Computed values

compound  space group  theory  result
Zn2Hg2Se3S  C2, #5  r2SCAN+D3(BJ)-ATM  formation energy per atom -0.56 eV atom⁻¹
RuCa4  Ibam, #72  r2SCAN+rVV10  average volume of calcium atoms by Bader partitioning 27.0 Å^3; average volume of ruthenium atoms by Bader partitioning 60.1 Å^3